When Co2Pt2Ni3 (R-3m) is calculated with DFT-r2SCAN, the unit cell volume (hexagonal axes) is 259.0 Å³ and the number of formula units Z is 3.
When K3Ca2F7 (I4/mmm, tetragonal) is calculated with DFT-r2SCAN, the unit cell volume (24 atoms) is 428.6 Å³.
When Na2GeI4 (I4/mmm) is calculated with PET-OMAD-S (machine-learned potential), the unit cell volume (Z = 2) is 535.5 Å³.
We ran PBE+D4 on fcc cesium and found that its cell volume V is 477.1 Å³, its number of atoms in the cell is 4 and its volume per atom is 119.3 Å³.
When CGeSi6 (Cm, monoclinic) is calculated with MACE-MPA-0 (machine-learned potential), the cell volume V (Z = 2) is 286.2 Å³.
When Fe4AsP3Te4 (P1, triclinic) is calculated with DFT-r2SCAN, the conventional cell volume is 203.1 Å³ and the number of formula units Z is 1.
When TiCuAl (I4mm, tetragonal) is calculated with EAM (force field) (remark: doubtful: it relaxed to a cell whose proportions differ from the given one's by over 8%), the cell volume V is 93.38 Å³, the number of formula units Z is 2 and the volume per atom is 15.56 Å³.
When TiMoC2 (P63/mmc, hexagonal) is calculated with DFT-r2SCAN, the unit-cell volume (Z = 4) is 162.4 Å³.
We ran DFT-PBEsol on AlBN2 (Cm, monoclinic) and found that its unit cell volume is 71.92 Å³, its number of formula units Z is 2 and its volume per atom is 8.991 Å³.
When Pd6Ge2Si (P-62m) is calculated with DFT-PBE, the cell volume V (Z = 1) is 135.6 Å³.
When Cd5HgSe4Te2 (P3m1, trigonal) is calculated with Stillinger-Weber (force field), the cell volume (Z = 1) is 357.2 Å³.
We ran rSCAN on CdHgSSe (P3m1) and found that its volume of the unit cell (4 atoms) is 110.1 Å³ and its volume per atom is 27.52 Å³.
We ran r2SCAN+rVV10 on Rb3Hf2I7 (C2/c) and found that its conventional cell volume (Z = 8) is 3781 Å³ and its volume per atom is 39.39 Å³.
We ran r2SCAN+rVV10 on Hg4CdO5 (C2) and found that its unit-cell volume is 308.6 Å³ and its number of atoms in the cell is 20.
When AgLiO (P4/mmm, tetragonal) is calculated with DFT-r2SCAN, the volume of the conventional unit cell (3 atoms) is 35.65 Å³ and the volume per atom is 11.88 Å³.
When Sr2MgGeN (P21/m, monoclinic) is calculated with DFT-PBEsol, the cell volume (Z = 2) is 232.3 Å³ and the volume per atom is 23.23 Å³.